Calculated properties

- Ta5Pt (space group Cmmm): r2SCAN unit cell volume (12 atoms) 208.5 Å³
- Dy$_{2}$Ni$_{3}$Ga$_{9}$ (space group No. 63): PBE cell volume V 905.5 Å³, number of atoms in the cell 56
- Nb$_{4}$TiMo (space group No. 164): PBEsol unit-cell volume (Z = 1) 101.0 Å³
- MgCo$_{4}$Ge$_{6}$ (space group No. 121): r2SCAN volume of the unit cell 320.3 Å³, number of formula units Z 2, volume per atom 14.56 Å³
- MoFeGa (space group No. 189): r2SCAN unit cell volume 123.0 Å³, number of atoms in the cell 9
- CuCd$_{2}$GaTe$_{3}$S (space group No. 8): r2SCAN unit cell volume 457.5 Å³, number of formula units Z 2
- NbZnGa (space group P63/mmc): PBEsol unit cell volume 91.39 Å³, number of atoms in the cell 6
- BaNb$_{2}$O$_{6}$ (space group No. 147): r2SCAN volume of the unit cell 141.0 Å³, number of atoms in the cell 9